Calculated properties

Ga3AlAs2Bi2 (space group #8) was studied in PBE, where its volume of the conventional unit cell (16 atoms) equals 452.2 Å³.
Within LDA, Ru2CaPbO6 (space group #121) is found to have a volume of the conventional unit cell (Z = 2) of 228.1 Å³ and a volume per atom of 11.41 Å³.